SevenNet-l3i5 (machine-learned potential) gives Zr2SiGeO8 (No. 119) a unit cell volume (24 atoms) of 282.3 Å³ and a volume per atom of 11.76 Å³. PET-OMat-S (machine-learned potential) gives Sn6SiO8 (No. 186) a unit cell volume (30 atoms) of 570.3 Å³. r2SCAN+U gives the cesium silver neptunium bromide Cs3Ag2NpBr9 (No. 164) a unit cell volume (15 atoms) of 542.6 Å³. r²SCAN predicts that gamma-silver sulfide iodide has a unit cell volume (hexagonal axes) of 354.3 Å³, a number of atoms in the cell of 15 and a volume per atom of 23.62 Å³. PBEsol gives the copper indium antimonide CuInSb (No. 156) a unit cell volume (3 atoms) of 65.68 Å³ and a volume per atom of 21.89 Å³. PET-OMat-S+D3(BJ) (machine-learned potential) predicts that gallium selenide (No. 63) has a unit cell volume (Z = 8) of 393.2 Å³ and a volume per atom of 24.58 Å³. r2SCAN+D4 predicts that β-HfNBr (R-3m) has a unit cell volume (hexagonal axes) of 334.4 Å³, a number of formula units Z of 6 and a volume per atom of 18.58 Å³. r²SCAN predicts that CsTiTa2W8Si22N44 (Pm) has a unit cell volume of 1048 Å³ and a number of atoms in the cell of 78.